Within r²SCAN with HSE06's shift, (La2O3)0.46(Nb2O5)0.4(Al2O3)0.14 glass (remark: a learned potential made the glass) is found to have a calculated Tauc gap energy E_T of 4.553 eV and a refractive index at 633 nm of 2.045. Within r²SCAN with HSE06's shift, Sb52Te14Se21S13 glass (remark: a learned potential made the glass; this method failed a lab check: Tauc gap, between like materials) is found to have a calculated Tauc gap energy E_T of 0.716 eV. Ge13Sb17Te59Se11 glass was studied in r²SCAN with HSE06's shift (remark: a learned potential made the glass; this method failed a lab check: Tauc gap, between like materials), where its calculated Tauc gap energy E_T equals 0.701 eV. Within r²SCAN with HSE06's shift, amorphous Hf48La23Al22Ta7 oxide (remark: a learned potential made the glass) is found to have a calculated Tauc gap energy E_T of 5.415 eV and a refractive index at 633 nm of 2.008. (In2O3)0.818(SnO2)0.091(WO3)0.091 glass was studied in r²SCAN with HSE06's shift (remark: a learned potential made the glass), where its calculated Tauc gap energy E_T equals 2.307 eV and its refractive index at 633 nm equals 2.140. Within r²SCAN with HSE06's shift, amorphous Nb53Ba27Si20 oxide (remark: a learned potential made the glass) is found to have a calculated Tauc gap energy E_T of 4.523 eV and a refractive index at 633 nm of 1.902. Within r²SCAN with HSE06's shift, (HfO2)0.55(SiO2)0.45 glass (remark: a learned potential made the glass) is found to have a calculated Tauc gap energy E_T of 5.902 eV and a refractive index at 633 nm of 1.803. Within r²SCAN with HSE06's shift, (TiO2)0.45(BaO)0.367(Nb2O5)0.183 glass (remark: a learned potential made the glass) is found to have a calculated Tauc gap energy E_T of 4.475 eV and a refractive index at 633 nm of 2.040. Within r²SCAN with HSE06's shift, (GeO2)0.61(SiO2)0.39 glass (remark: a learned potential made the glass) is found to have a calculated Tauc gap energy E_T of 5.202 eV and a refractive index at 633 nm of 1.563. Ge18Te47S35 glass was studied in r²SCAN with HSE06's shift (remark: a learned potential made the glass; this method failed a lab check: Tauc gap, between like materials), where its calculated Tauc gap energy E_T equals 0.870 eV. amorphous As43Ge12Se45 was studied in r²SCAN with HSE06's shift (remark: a learned potential made the glass; this method failed a lab check: Tauc gap, between like materials), where its calculated Tauc gap energy E_T equals 1.39 eV. Within r²SCAN with HSE06's shift, (Al2O3)0.408(SiO2)0.592 glass (remark: a learned potential made the glass) is found to have a calculated Tauc gap energy E_T of 6.109 eV and a refractive index at 633 nm of 1.599. Within r²SCAN with HSE06's shift, amorphous Y47Hf27Zr26 oxide (remark: a learned potential made the glass) is found to have a calculated Tauc gap energy E_T of 5.374 eV and a refractive index at 633 nm of 2.057. Within r²SCAN with HSE06's shift, non-crystalline SiBOxNy (Si:B = 55:45, O:N = 90:10) (remark: a learned potential made the glass) is found to have a calculated Tauc gap energy E_T of 6.03 eV and a refractive index at 633 nm of 1.512. (Al2O3)0.61(SiO2)0.305(Y2O3)0.085 glass was studied in r²SCAN with HSE06's shift (remark: a learned potential made the glass), where its calculated Tauc gap energy E_T equals 6.084 eV and its refractive index at 633 nm equals 1.678. Within r²SCAN with HSE06's shift, amorphous Sn70Hf30 oxide (remark: a learned potential made the glass) is found to have a calculated Tauc gap energy E_T of 2.98 eV and a refractive index at 633 nm of 2.056.